ordered Mg₀.₂₅Cd₀.₇₅Se (P4̄m2, tetragonal)
functional: MACE-MPA-0 (machine-learned potential)
volume of the unit cell: 235.7 Å³
number of atoms in the cell: 8
volume per atom: 29.46 Å³

MgHg6S7 (R3m)
functional: PET-OMAD-S (machine-learned potential)
volume of the unit cell (hexagonal axes): 1046 Å³
number of atoms in the cell: 42